SrCaMgSbAs (space group Cmc2_1) (temp. 300 K) was studied in r²SCAN+rVV10, where its lattice thermal conductivity equals 2.8 W/(m K), its isotopically pure lattice thermal conductivity equals 2.8 W/(m K), its lattice thermal conductivity in 100 nm grains equals 1.9 W/(m K), its lattice thermal diffusivity equals 2.1 mm²/s, its isochoric heat capacity equals 1.35 MJ/(m³ K) and its heat capacity weighted anharmonic linewidth percent of frequency equals 1.3. SrMoN3 (space group P1) (temp. 300 K) was studied in r2SCAN meta-GGA, where its lattice thermal conductivity (a) equals 6.5 W/(m K), its lattice thermal conductivity (b) equals 4.3 W/(m K) and its lattice thermal conductivity (c) equals 4.1 W/(m K). Rb4La3YS8 (space group R-3m) (at 300 K) was studied in r²SCAN+rVV10, where its lattice thermal conductivity (a) equals 3.0 W/(m K), its lattice thermal conductivity (b) equals 3.0 W/(m K) and its lattice thermal conductivity (c) equals 2.3 W/(m K). TmOI (space group P4/nmm) (at 300 K) was studied in r²SCAN+rVV10, where its lattice thermal conductivity (a) equals 8.6 W/(m K), its lattice thermal conductivity (b) equals 8.6 W/(m K) and its lattice thermal conductivity (c) equals 0.65 W/(m K). LiVCl4 (space group P-1) (temp. 300 K) was studied in r²SCAN+U+rVV10, where its lattice thermal conductivity equals 3.2 W/(m K), its isotopically pure lattice thermal conductivity equals 3.2 W/(m K), its lattice thermal conductivity in 100 nm grains equals 2.7 W/(m K), its lattice thermal diffusivity equals 1.8 mm²/s, its isochoric heat capacity equals 1.81 MJ/(m³ K) and its heat capacity weighted anharmonic linewidth percent of frequency equals 4.6. Within r²SCAN+rVV10, GaSiS3 (space group P-31m) (temp. 600 K) is found to have a lattice thermal conductivity (a) of 2.2 W/(m K), a lattice thermal conductivity (b) of 2.2 W/(m K) and a lattice thermal conductivity (c) of 0.85 W/(m K). Cs2RbV3F12 (space group P-1) (temp. 300 K) was studied in r²SCAN+U, where its lattice thermal conductivity equals 0.83 W/(m K), its isotopically pure lattice thermal conductivity equals 0.83 W/(m K), its lattice thermal conductivity in 100 nm grains equals 0.80 W/(m K), its lattice thermal diffusivity equals 0.40 mm²/s, its isochoric heat capacity equals 2.07 MJ/(m³ K) and its heat capacity weighted anharmonic linewidth percent of frequency equals 6.7. Ca3AlN3 (space group Cmce) (temp. 600 K) was studied in r2SCAN meta-GGA, where its lattice thermal conductivity (a) equals 2.2 W/(m K), its lattice thermal conductivity (b) equals 2.9 W/(m K) and its lattice thermal conductivity (c) equals 2.5 W/(m K).